Calculated properties

| formula | space group | theory | result |
|---|---|---|---|
| Mg4ZnO5 | R-3m | AM05 | unit cell volume (hexagonal axes) 287.8 Å³; number of atoms in the cell 30 |
| Ni3P | I-4 | PBE | unit cell volume (Z = 8) 352.0 Å³ |
| BeZn2CdSeTe3 | Cm | SG4 | conventional cell volume 420.6 Å³; number of atoms in the cell 16 |
| YTiIr | P4/nmm | PBE | unit cell volume 126.8 Å³; number of atoms in the cell 6 |